| Formula | Space group | Method | Conventional cell volume [Å³] | Number of formula units Z |
|---|---|---|---|---|
| tetragonal Cd4 Ge1 S1 Te4 | #107 | SevenNet-0 (machine-learned potential) | 580.3 | 2 |